r2SCAN meta-GGA gives Sc3HfH8 (I4/mmm) a net magnetic moment of 0.0 μB per atom.
r2SCAN meta-GGA gives 6H-SrIrO3 a formation energy of -1.8 eV per atom.
r2SCAN meta-GGA gives BaPdIrO6 (P312) a field gradient Vzz (Ba) of -14.1 ×10²¹ V/m², a field gradient's asymmetry (Ba) of 0.00, a quadrupole coupling size (Ba) of 80.5 MHz, a highest NQR line (Ba) of 40.2 MHz, a field gradient Vzz (O) of -8.34 ×10²¹ V/m² and a field gradient's asymmetry (O) of 0.81.
HSE06 hybrid DFT predicts that tin-site hafnium (Hf(Sn)) in a-O60Sn20Zn20 (site-averaged) (remark: this method missed its lab check; a learned potential made the glass; only 2 of 6 sites gave a value) has a vertical level above valence band (charge 0 to +1) of -0.24 eV and a vertical level below conduction band (charge 0 to +1) of 2.71 eV.